r²SCAN+rVV10 shifted to the HSE06 gap gives orthorhombic Rb3AlAs2 in Ibam a refractive index in the long-wavelength limit of 2.51, an optical dielectric constant of 6.29, an index of refraction n for 589 nm light of 2.91, a long-wavelength Δn of 0.114, a 589 nm birefringence of 0.174 and a direct optical absorption onset E_onset at 1 μm⁻¹ of 1.53 eV. r²SCAN+U gives rhombohedral CaMnTi8(PO4)12 in R-3 an average Ca Bader charge of 1.70 e, an average Mn Bader charge of 1.63 e, an average Ti Bader charge of 2.51 e, an average P Bader charge of 3.91 e and an average O Bader charge of -1.47 e. r²SCAN shifted to the HSE06 gap with spin–orbit coupling gives Ba2Ca2BiPO in I4mm a refractive index at 589 nm (E ⊥ c) of 3.24 and a RI at 589 nm (along c) of 3.26. r²SCAN+rVV10 predicts that orthorhombic AgCuHgI4 in P222 has an energy above the ground-state hull of 11 meV atom⁻¹, an atomisation energy per atom of 2.24 eV per atom, a density of 6.03 g/cm3 and a formation energy per atom including spin-orbit coupling of -0.254 eV per atom. GGA-PBEsol gives tetragonal AlInN2 in P-4m2 (under uniaxial strain of +1% in the [100] direction) a strain energy E_s of 0.839 meV atom⁻¹ and a uniaxial stress (+ tensile, − compressive) of 2.132 GPa. r²SCAN predicts that tetragonal Sc3Rh5Si2 in P4/mbm has an absorptive part ε_2 of the interband dielectric function averaged from 800 to 2500 nm of 31. r²SCAN gives orthorhombic Ba2PbSi2O6(SO4) in Pnma an EFG tensor eigenvalue V_zz for Pb of -11.2 ×10²¹ V/m², an EFG asymmetry parameter η at the Pb site of 0.04, an EFG tensor eigenvalue V_zz for S of -0.59 ×10²¹ V/m², an EFG asymmetry parameter η at the S site of 0.64, an absolute value of the nuclear quadrupole coupling constant of sulfur of 0.990 MHz and a highest-frequency S NQR line of 0.527 MHz. r²SCAN predicts that monoclinic BaCu3Ga2 in C2/m has an atomic volume of 20.0 Å3/atom. r²SCAN+rVV10 gives TlInP2Se6 in P-1 a C44 of 13.4 GPa, a C55 of 11.5 GPa, a C66 of 9.9 GPa, a C14 of -0.8 GPa, a C15 of 0.2 GPa and a C16 of -0.2 GPa. r²SCAN with HSE06 band edges predicts that a Fe dopant on a Ti site in anatase TiO2 (remark: further charges may be stable) has a ZPL energy for electron capture by the 0 charge state of 2.10 eV, a relaxation energy E_rel (electron capture, initial charge 0) of 1.07 eV, an avg. phonon energy (e⁻ capture at q = 0) of 74 meV, a lower bound on the Huang–Rhys factor S for electron capture in charge state 0 of 14.5, a classical electron capture barrier for charge state 0 of 0.24 eV and a PL peak position for radiative electron capture by the 0 charge state of 1.02 eV. r²SCAN+U+rVV10 predicts that pyrochroite Mn(OH)2 has an EFG tensor eigenvalue V_zz for Mn of 2.28 ×10²¹ V/m², an EFG asymmetry parameter η at the Mn site of 0.03, an absolute value of the nuclear quadrupole coupling constant of manganese of 18.2 MHz, a highest-frequency Mn NQR line of 5.46 MHz, an EFG tensor eigenvalue V_zz for O of 11.9 ×10²¹ V/m² and an EFG asymmetry parameter η at the O site of 0.00. r²SCAN with HSE06 band edges predicts that CaSi2 on 4H-SiC(000-1) (remark: this method failed its lab check) has an n-SBH of 2.90 eV and a p-SBH of 0.24 eV. EAM (force field) predicts that monoclinic Pt5Pd7 in Cm has a lowest optical phonon frequency at Γ (imaginary shown as negative) of 82.45 cm-1. r²SCAN predicts that orthorhombic HfTaMo in Imma (remark: metallic, and in good metals electrons carry most of the heat) has a Pugh ratio (K/G) of 2.90, a longitudinal wave velocity of 4.49 km s⁻¹, a sound velocity v_T (shear mode) of 2.18 km s⁻¹, an average elastic wave velocity v_m of 2.45 km s⁻¹, a θ_Debye of 275 K and a κ_L,min of 0.70 W/(m K). r²SCAN+U predicts that triclinic BaFe(SO4)2 in P-1 (at T = 300 K) has a cubic force at classical thermal amplitudes (% of harmonic) of 13, a percentage share of four-phonon interactions in the scattering of heat-conducting phonons of 17 and a coherences' conductivity κ_C as a percentage of total lattice thermal conductivity of 19. r²SCAN+rVV10 predicts that trigonal GdYCBr2 in P3m1 has a nearest-neighbour bond length d(Y–C) of 2.55 angstrom, a nearest-neighbour bond length d(Gd–C) of 2.56 angstrom, a nearest-neighbour bond length d(Y–Br) of 2.89 angstrom and a nearest-neighbour bond length d(Gd–Br) of 2.92 angstrom.